DFT results

We ran PBEsol+DMFT on the (001) surface of Nb2W [I4/mmm] (4.9 Å film) and found that its electronic specific heat coefficient is 10.662 mJ/(mol K²).